At the r2SCAN level, cubic WNb (space group Fd-3m) (-2% uniaxial strain along [001]) shows a density ρ of 13.83 g/cm^3, an average nearest-neighbor distance ⟨dNN⟩ of 2.785 angstrom, a distance from tungsten to the closest atom in its first coordination shell of 2.785 angstrom, a maximum distance from W to its first-shell neighbors of 2.785 angstrom and an average lateral strain of 0.627 %.
According to a learned potential, amorphous Si0.18Sb0.16Te0.521Se0.139 has a density ρ of 4.750 g/cm^3, a number density of 28.041 atoms/nm³ and an average coordination of 2.669.
According to r2SCAN+rVV10, zinc-blende CaTe has a density ρ of 3.19 g/cm^3 and a cohesive energy Ec of 3.96 eV/atom. Measurements on CaTe (B1, Fm-3m) find a density of 4.33 g/cm³. Measurements on CaTe (Fm-3m) find a cohesive energy of 662 kJ/mol (heats of formation).
At the r2SCAN level, YNiSb (space group F-43m) shows a density ρ of 7.05 g/cm^3, a formation energy with respect to competing phases of -53 meV per atom and a cohesive energy Ec of 4.75 eV/atom.
At the r2SCAN level, triclinic Al6In17BiO36 (space group P1) shows a density ρ of 6.70 g/cm^3, a formation energy with respect to competing phases of 42 meV per atom and a cohesive energy Ec of 4.92 eV/atom.
According to r2SCAN+U, FeMoO3 (space group P-31c) has a density ρ of 6.00 g/cm^3 and a formation energy with respect to competing phases of 94 meV per atom.
According to r2SCAN, Zn2Pt2SnO8 (space group P43212) has a density ρ of 8.19 g/cm^3, a formation energy with respect to competing phases of 63 meV per atom and a cohesive energy Ec of 4.28 eV/atom.
According to r2SCAN+rVV10, melt-quenched amorphous Si₁₉.₂B₈.₄P₆.₁O₆₆.₃ (remark: a learned potential made the glass) has a density ρ of 2.186 g/cm^3, a Young's modulus of 49.368 GPa, a ⟨CN_cation⟩ of 3.785, an average nearest-neighbor bond length of 1.555 angstrom and a ΔE_form of -2.719 eV/atom.
At the r2SCAN level, orthorhombic Li2GeSe3 (space group Pmmn) shows a density ρ of 3.52 g/cm^3, a formation energy with respect to competing phases of 74 meV per atom and a cohesive energy Ec of 3.27 eV/atom.
At the r2SCAN+rVV10 level, amorphous Ge24Te44Se32 (remark: a learned potential made the glass) shows a density ρ of 4.914 g/cm^3, a Young's modulus of 17.751 GPa, a mean coordination number ⟨r⟩ of 2.547, an average nearest-neighbor bond length of 2.551 angstrom and a ΔE_form of -0.049 eV/atom.
According to r2SCAN+rVV10, a random alloy of Cd0.75Mn0.25Se (space group F-43m) has a density ρ of 5.35 g/cm^3.
According to r2SCAN, cubic RhAsTe (space group P2_13) has a density ρ of 8.50 g/cm^3, a formation energy with respect to competing phases of 8 meV per atom and a cohesive energy Ec of 4.08 eV/atom. When RhAsTe (pyrite-type derivative) is measured, the density is 8.66 g/cm³ (298 K, X-ray density).
At the r2SCAN level, tetragonal In7AuBa2 (space group P4mm) shows a density ρ of 7.30 g/cm^3.
According to r2SCAN, hexagonal MoTi15 (space group P-6m2) has a density ρ of 4.93 g/cm^3, a formation energy with respect to competing phases of 72 meV per atom, a cohesive energy Ec of 4.69 eV/atom and a D(EF) of 1.27 per eV per atom.
According to r2SCAN, tetragonal V4C (space group I4_1/amd) has a density ρ of 6.08 g/cm^3.
According to r2SCAN+rVV10, monoclinic Al2Zn2MgTe6 (space group C2) has a density ρ of 4.81 g/cm^3, a formation energy with respect to competing phases of 19 meV per atom and a cohesive energy Ec of 3.13 eV/atom.
At the r2SCAN level, monoclinic GeSi2O6 (space group C2) shows a density ρ of 3.21 g/cm^3, a formation energy with respect to competing phases of 29 meV per atom and a cohesive energy Ec of 5.95 eV/atom.
According to r2SCAN, hexagonal Ni12Dy2As7 (space group P-6) has a density ρ of 9.09 g/cm^3, a formation energy with respect to competing phases of -7 meV per atom and a D(EF) of 0.51 per eV per atom.
At the r2SCAN level, hexagonal In3AuRh2Y3 (space group P-62m) shows a density ρ of 8.601 g/cm^3, an average nearest-neighbor distance ⟨dNN⟩ of 2.889 angstrom, an a of 7.656 angstrom, a c lattice constant of 3.856 angstrom and a mean bond length between the Au site and its 9 nearest neighbours of 2.922 angstrom.
According to r2SCAN, amorphous Fe0.7Cr0.05P0.25 (remark: a learned potential made the glass) has a density ρ of 6.909 g/cm^3, a mean coordination number ⟨r⟩ of 12.01, an average nearest-neighbor bond length of 2.564 angstrom and a ΔE_form of -0.141 eV/atom.
According to PBEsol, hexagonal Ni3Zr2Si (space group P6_3/mmc) has a density ρ of 7.78 g/cm^3, a formation energy with respect to competing phases of 41 meV per atom and a D(EF) of 0.83 per eV per atom.
At the r2SCAN level, trigonal Mn9CoZn2N12 (space group P3m1) shows a density ρ of 5.39 g/cm^3, a formation energy with respect to competing phases of 123 meV per atom, a cohesive energy Ec of 4.25 eV/atom and a D(EF) of 0.29 per eV per atom.
At the r2SCAN+U level, triclinic Mg5O10As2 (space group P-1) (no spin) shows a density ρ of 3.50 g/cm^3.
At the r2SCAN level, monoclinic SnZn4SiGe2P8 (space group Cm) shows a density ρ of 4.069 g/cm^3, an average nearest-neighbor distance ⟨dNN⟩ of 2.302 angstrom, an a of 13.37 angstrom, a cell parameter along the b axis of 7.742 angstrom, a c lattice constant of 7.724 angstrom and an angle between the a and c axes of the conventional cell of 125.1 °.